DFT results

Formula, Symmetry, Functional, Result
C15H12Ag2N4O6S, P-1, r²SCAN+rVV10, in-plane electron mass 5.6 m₀; electron DOS mass m_de 8.0 m₀; electron effective density of states (Nc) at 300 K 5.7e+20 cm⁻³; energy separation to the next conduction band 0.16 eV; hole effective mass 8.6 m₀; in-plane hole effective mass 5.8 m₀
RbUOBr₄, "C2/m, no. 12", r²SCAN+rVV10, in-plane electron mass 18 m₀; electron DOS mass m_de 13 m₀; electron effective density of states (Nc) at 300 K 1.2e+21 cm⁻³; gap to the next-higher conduction band in the same spin channel 0.04 eV; hole density-of-states effective mass 31 m₀; effective density of states in the valence band at 300 K 4.3e+21 cm⁻³
Al₂Si₄O₁₀(O₂), "P1̄, no. 2", r²SCAN+rVV10, in-plane electron mass 9.6 m₀; electron DOS mass m_de 6.5 m₀; electron effective density of states (Nc) at 300 K 4.2e+20 cm⁻³; energy separation to the next conduction band 1.65 eV; hole density-of-states effective mass 34 m₀; effective density of states in the valence band at 300 K 5.1e+21 cm⁻³
C₆H₈MnN₁₀O₂, "Aea2, no. 41", r²SCAN+rVV10, in-plane electron mass 5.5 m₀; electron DOS mass m_de 6.4 m₀; electron effective density of states (Nc) at 300 K 4.1e+20 cm⁻³; gap to the next-higher conduction band in the same spin channel 0.27 eV; hole density-of-states effective mass 22 m₀; effective density of states in the valence band at 300 K 2.6e+21 cm⁻³
dichromium pentoxide, "P1̄, no. 2", r²SCAN+U+rVV10, in-plane electron mass 6.6 m₀; electron DOS mass m_de 4.7 m₀; electron effective density of states (Nc) at 300 K 2.6e+20 cm⁻³; gap to the next-higher conduction band in the same spin channel 0.07 eV; hole effective mass 6.7 m₀; in-plane hole effective mass 5.3 m₀
AlSBr, "Pca2₁, no. 29", r²SCAN+rVV10, in-plane electron mass 0.85 m₀; electron DOS mass m_de 4.0 m₀; electron effective density of states (Nc) at 300 K 2e+20 cm⁻³; energy separation to the next conduction band 0.00 eV; hole effective mass 3.0 m₀; in-plane hole effective mass 3.0 m₀
niobium pentoxide, "P2₁/m, no. 11", r²SCAN+rVV10, in-plane electron mass 0.79 m₀; electron DOS mass m_de 2.7 m₀; electron effective density of states (Nc) at 300 K 1.1e+20 cm⁻³; energy separation to the next conduction band 0.00 eV; hole effective mass 3.5 m₀; in-plane hole effective mass 3.2 m₀
AlSnBrCl4, C2/m, r²SCAN+rVV10, in-plane electron mass 0.55 m₀; electron DOS mass m_de 4.4 m₀; electron effective density of states (Nc) at 300 K 2.3e+20 cm⁻³; energy separation to the next conduction band 0.07 eV; hole effective mass 1.3 m₀; in-plane hole effective mass 1.0 m₀